Q: What does r2SCAN+rVV10 give for Sc₇CBr₁₂(43̄1̄1) surface [R3, rhombohedral] (Br (out of ScBr) termination above Br, ScBr (out of Sc₂Br), Br (out of ScBr), Sc (out of Sc₂Br), Br, Br, ScBr, C, Br, Sc (out of ScBr) and Br, from the bulk band edges)?
A: The surface ionization potential (IP) is 4.42 eV.